First-principles data

Compound & Symmetry & System & Functional & Remark & (2+/+) CTL above the VBM [eV] & (2+/+) CTL below the CBM [eV] & (+/0) CTL above the VBM [eV] & (+/0) CTL below the CBM [eV] \\
\hline
orthorhombic PdF$_{4}$ (palladium fluoride) & Fdd2, no. 43 & native Pd interstitial & r2SCAN with HSE06 band edges & further charges may be stable & 1.06 & 1.92 & 1.94 & 1.03 \\